Computed values

r²SCAN run on RhNi4TaTe2 in I4/mmm finished: unit-cell volume (Z = 2) = 280.8 Å³
GGA-PBEsol run on AlZn2CuLa in Imm2 finished: unit cell volume (Z = 2) = 185.5 Å³
HSE run on Nb2Pb2O7 in Cmc2_1 finished: conventional cell volume = 631.4 Å³, number of formula units Z = 4
rev-vdW-DF2 run on BiSnSbTe4 in R3m finished: unit cell volume (hexagonal axes, Z = 3) = 700.9 Å³